First-principles data

Calculations on GeNiTa in Pnma, No. 62 with r2SCAN meta-GGA yield a cell volume per atom of 14.0 Å³/atom. Calculations on FePS3 in C2/m, No. 12 with PBE+D3 (remark: D3 may have made this false; the highest of several in any direction) yield a zone-centre longitudinal optic mode frequency of 566 cm⁻¹. Calculations on the (101) facet of O2Rb2 in Immm, No. 71 (outermost layer Rb, subsurface 2 O, from the bulk band edges) with r2SCAN meta-GGA (remark: The ionisation energy lies outside the usual range, so it may be wrong) yield a surface ionization potential of 1.75 eV. With r2SCAN meta-GGA, we obtain for Sc5Si2Te2 in Cmce, No. 64 a smallest silicon–silicon separation d_min of 2.67 Å, a d_NN(Sc–Si) of 2.76 Å and a d_NN(Sc–Te) of 2.96 Å. Calculations on TaW6 in R-3m, No. 166 with r2SCAN meta-GGA yield a ρ of 18.86 g/cm3, an average nearest-neighbor distance ⟨d_NN⟩ of 2.733 Å, a lattice parameter along the a axis of 4.502 Å, a cell length c of 19.32 Å and a ⟨d_NN⟩ (Ta site, 8-fold coordination) of 2.769 Å. With r2SCAN meta-GGA, we obtain for the (100) surface of SrLaPt2 in Amm2 (ending in half a plane of SrPt over LaPt) a surface energy σ of 0.96 J m⁻². Calculations on GeLi2MgTe4 in I-4, No. 82 ((001)-plane biaxial strain: +1%) with DFT (PBEsol) yield a cell volume per atom of 30.9 Å³/atom. Calculations on In6LaPd4 in P-6m2, No. 187 with r2SCAN meta-GGA yield an E_f of -0.64 eV atom⁻¹. With DFT-LDA, we obtain for CFI3 in Pnma, No. 62 (remark: doubtful: it includes the strain energy of another functional's geometry) an E_f of -0.32 eV atom⁻¹. With r2SCAN shifted to the HSE06 gap, we obtain for Ba4YRu3O12 in Cm a calculated energy difference ΔE (absorption onset minus band gap) of 0.12 eV, a direct absorption edge (α = 10 μm⁻¹) of 1.81 eV and an ideal solar cell efficiency η (thickness L = 0.5 μm, direct absorption) of 26.6 %. Calculations on the (010) facet of MgSe2Zn in Pmn2_1, No. 31 (outermost layer ZnSe, subsurface ZnSe, from the bulk band edges) with r2SCAN+rVV10 yield a surface ionization potential of 6.39 eV. With HSE06 hybrid DFT, we obtain for C3H10CuO8 in P-1, No. 2 a maximum absolute local magnetic moment on Cu (atomic-sphere integration) of 0.81 μ_B. With r2SCAN meta-GGA, we obtain for IrRuY2 in P4/mmm, No. 123 a 450 nm reflectance of 36 %, a 550 nm reflectance of 42 %, a 633 nm reflectance of 51 % and a 650 nm reflectance of 54 %. With r2SCAN+SOC, we obtain for CaNi3ZnAl in P2/m a calculated E_gap of 0.00 eV. With r2SCAN+rVV10, we obtain for Li2AgVS4 in P-42m a mean Li Bader volume of 3.6 Å^3, a mean Ag Bader volume of 22.9 Å^3, a mean V Bader volume of 9.5 Å^3 and a mean S Bader volume of 37.0 Å^3. Calculations on MoZn3 in Pm-3m, No. 221 (temperature: 300) with Boltzmann equation in r2SCAN (remark: without scattering by electrons; metallic, and in good metals electrons carry most of the heat; the lattice part leaves out scattering by electrons, so may be too high) yield a direction-averaged lattice contribution to the thermal conductivity at 300 K from Boltzmann transport theory at the r2SCAN level of 15.78 W/(m·K), a lowest directional κ_L at 300 K (r2SCAN, phonon BTE) of 15.78 W/(m·K) and an anisotropy factor κ_lat(max)/κ_lat(min) at T = 300 K from the BTE with the r2SCAN meta-GGA of 1.00. With r2SCAN meta-GGA, we obtain for Al5La2O24Sr6Ta3 in R-3m, No. 166 a ρ of 6.66 g/cm3, an energy above the lowest-energy combination of other phases of 22 meV/atom and an E_coh per atom of 6.63 eV atom⁻¹. With r2SCAN meta-GGA, we obtain for CaGa2Mg5 in Immm, No. 71 an EFG V_zz (Ca) of 2.51 ×10²¹ V/m², an electric field gradient asymmetry η at the calcium nucleus of 0.28, a size of the Ca NMR quadrupolar coupling C_Q of 2.47 MHz, a highest NQR transition frequency for Ca of 0.526 MHz, an EFG V_zz (Ga) of 2.14 ×10²¹ V/m² and an electric field gradient asymmetry η at the gallium nucleus of 0.44. Calculations on SbSe4Zr in C2/m, No. 12 with r2SCAN+rVV10 yield a 46 component of the elastic stiffness tensor in Voigt notation of -2.5 GPa. Calculations on the (100) facet of Ge2Pd7Sn in I4/mmm, No. 139 (6.0 Å thick film) with HISS (remark: doubtful: it includes the strain energy of another functional's geometry) yield a surface energy σ of 1.22 J m⁻². Calculations on CuS2Ta in P6_3/mmc, No. 194 with r2SCAN meta-GGA yield a 450 nm reflectance of 26 %, a 550 nm reflectance of 43 %, a 633 nm reflectance of 43 % and a 650 nm reflectance of 42 %. With G0W0+BSE, we obtain for CdCl6SbTl in P312, No. 149 an index of refraction at 589 nm (excitons included) of 2.104. With r2SCAN meta-GGA, we obtain for Fe5Ir4 in I4/mmm a B_0 of 240 GPa. Calculations on the (121) facet of Cd31S8Se24Sn in Cm, No. 8 with r2SCAN meta-GGA yield a surface energy σ of 0.47 J m⁻². With r2SCAN meta-GGA, we obtain for O6Sc2Sr3 in I4/mmm, No. 139 a 11 component of the elastic stiffness tensor in Voigt notation of 175 GPa, a 12 component of the elastic stiffness tensor in Voigt notation of 111 GPa, a 13 component of the elastic stiffness tensor in Voigt notation of 64.2 GPa, a 33 component of the elastic stiffness tensor in Voigt notation of 188 GPa, a 44 component of the elastic stiffness tensor in Voigt notation of 49.9 GPa and a 66 component of the elastic stiffness tensor in Voigt notation of 90.2 GPa. With r2SCAN+rVV10, we obtain for C20H28N4NiO14 in P-1 an average Bader charge of N of -1.35 e, an average Bader charge of H of 0.42 e, an average Bader charge of Ni of 1.36 e, an average Bader charge of C of 0.50 e and an average Bader charge of O of -1.27 e. With r2SCAN meta-GGA, we obtain for Li4PTe in P-1, No. 2 a hole effective mass at 15° from the a axis of 0.50 m_0, a hole effective mass at 6° from [111] of 1.6 m_0 and a hole effective mass at 5° from [01−1] of 11 m_0. With r2SCAN meta-GGA, we obtain for Ag2Au5Cu2 in C2/m, No. 12 a resistivity–mean free path product along the worst axis of 12.1 ×10⁻¹⁶ Ω m². With AMSET (on r2SCAN's bands), we obtain for BaGa2I6 in R3 (wavelength: 400, thickness: 2000, diameter: 80, bias: 5, gap: HSE06, bands: semilocal) a μ_n (photodiode) of 2.2 cm²/(V s) and a hole drift mobility in the photodiode of 1.0 cm²/(V s). Calculations on CrMnS4 in P2/m, No. 10 with r2SCAN+rVV10 yield a size of the Cr NMR quadrupolar coupling C_Q of 1.25 MHz and a highest NQR transition frequency for Cr of 0.658 MHz. With r2SCAN meta-GGA, we obtain for CuGaS3Zn in C222_1, No. 20 an E_f of -0.80 eV atom⁻¹. With r2SCAN meta-GGA, we obtain for CaMg2Zn in Cmcm a density of states at the Fermi level of 0.52 per eV per atom.